Calculated properties

formula  space group  theory  ρλ figure of merit along the worst transport axis [×10⁻¹⁶ Ω m²]
dhcp Al  No. 194  r²SCAN  6.14